First-principles data

1. P2O3 [P21]: r2SCAN+rVV10 bandgap pressure coefficient αP -162 meV/GPa, calculated band gap volume deformation potential 3.04 eV, calculated slope of the minimum direct gap vs. ln(V/V0) 4.08 eV, hydrostatic bulk modulus 18.7 GPa